formula; symmetry; method; result
monoclinic FrPtSb; P2_1/c; r2SCAN+rVV10; "Pt 5d electron count per atom (filled states) 9.2; occupied Pt 5d band center relative to the Fermi level -2.87 eV; Sb 5s electron count per atom (filled states) 1.7; occupied Sb 5s band center relative to the Fermi level -9.36 eV; Sb 5p electron count per atom (filled states) 3.7; occupied Sb 5p band center relative to the Fermi level -2.62 eV"
cubic Ba2PtAuZn6; Fm-3m; DFT (r2SCAN); "Ba 5p electron count per atom (filled states) 6.0; occupied Ba 5p band center relative to the Fermi level -14.42 eV; Pt 5d electron count per atom (filled states) 9.4; occupied Pt 5d band center relative to the Fermi level -3.93 eV; Au 5d electron count per atom (filled states) 9.7; occupied Au 5d band center relative to the Fermi level -5.59 eV"
tetragonal Y2TiTaSi2; P-4m2; DFT (r2SCAN); "Si 3p electron count per atom (filled states) 3.2; occupied Si 3p band center relative to the Fermi level -2.45 eV"
La2RhIr3Sb4; P-4m2; DFT (r2SCAN); "La 5d electron count per atom (filled states) 2.2; occupied La 5d band center relative to the Fermi level -2.60 eV; La 4f electron count per atom (filled states) 0.2; occupied La 4f band center relative to the Fermi level -1.84 eV; Rh 4d electron count per atom (filled states) 8.5; occupied Rh 4d band center relative to the Fermi level -2.61 eV"